{"compound": "Au2GeSb", "space_group": "R-3m", "method": "r2SCAN", "average volume per atom [A^3/atom]": 21}